At the r²SCAN level, HoCuSnCl6 (space group R3) (remark: 4f moments left out) shows a magnetic moment of 0.00 μB per formula unit. At the r²SCAN level, Th3CoNi2Ga3 (space group P-62m) shows a net moment of 0.00 μB/formula unit. According to r²SCAN, CaHgTi2O6 (space group R3) has a magnetic moment per formula unit of 0.00 μB. At the r2SCAN+U level, Rb2CrO3 (space group C2/c) (remark: the magnetic order is undecided) shows a magnetic moment of 2.00 μB per formula unit. At the r²SCAN level, Ho2ZrRe2Si3 (space group Cmcm) (remark: 4f moments left out) shows a total magnetic moment of 0.00 μB/formula unit. According to GGA-PBEsol, Ca2RuZnO6 (space group I4/m) (remark: another spin order may be lower) has a net magnetic moment per f.u. of 2.0 μB. At the r²SCAN level, MnNbO4 (space group I-4m2) (remark: the magnetic order is undecided) shows a net magnetic moment of 4.00 μB/formula unit. At the GGA-PBEsol level, CsCl-type TiCo shows a total spin moment per formula unit of 0.73 μB. At the rev-vdW-DF2 level, SnGeSeS (space group Pmn2_1) shows a magnetic moment of 0.00 μB/formula unit. At the r²SCAN level, MnCl2 (space group C2/m) shows a magnetic moment per formula unit of 0.00 μB. At the GGA-PBEsol level, Hf6Nb2VIn3 (space group Cmmm) (remark: another spin order may be lower) shows a total spin moment of 1.11 μB/formula unit. According to r²SCAN, KSrZnSiC6 (space group P-6m2) has a net moment per formula unit of 0.00 μB. At the r²SCAN level, Sc2ZrSi2 (space group P4/mbm) shows a magnetic moment of 0.00 μB per formula unit. At the r²SCAN level, Cr4B6O15 (space group P1) shows a magnetic moment of 0.00 μB per formula unit. At the r²SCAN level, LaNp4O12 (space group C2/m) shows a total spin moment of 7.00 μB/formula unit. According to HSE06, MgMnTi2O6 (space group R3) has a total magnetization of 0.00 μB per formula unit. According to r2SCAN+rVV10, CuAlTe2 (space group I-42d) has a total spin moment per formula unit of 0.00 μB. At the GGA-PBEsol level, Co6AsP (space group C2) (remark: another spin order may be lower) shows a total magnetic moment per formula unit of 5.65 μB. At the HSE06+D3 level, Ag3CuTeS (space group P4332) shows a net magnetic moment of 0.00 μB per formula unit. At the rev-vdW-DF2 level, 1T-TaS2 (space group P-3m1) shows a magnetic moment per formula unit of 0.00 μB. According to r2SCAN+rVV10, AgSbBr4 (space group I-4m2) has a net magnetic moment per f.u. of 0.00 μB. At the r2SCAN+rVV10 level, Cs2AgScCl6 (space group Fm-3m) shows a total spin moment of 0.00 μB/formula unit. At the r²SCAN level, NiGeS (space group Cc) shows a magnetic moment of 0.00 μB per formula unit. According to r²SCAN, Rb5BiCrO3 (space group P2_1/m) has a net moment per formula unit of 0.00 μB.